According to r2SCAN, the Ba6La2Al3IrO15 (010) surface (#36) has a surface ionization potential (IP) of 1.19 eV.

At the r2SCAN level, the Li4OsO5 (110) surface (#87) shows a surface ionization potential (IP) of 4.56 eV.

At the HISS level, the TlInF3 (010) surface (#12) (8.7 Å thick) shows a surface ionization potential (IP) of 6.33 eV.

At the HSE06 level, the Bi2P4O13 (110) surface (#15) (outermost layer 2 O, subsurface Bi2O4, from the bulk band edges) shows a surface ionization potential (IP) of 8.80 eV.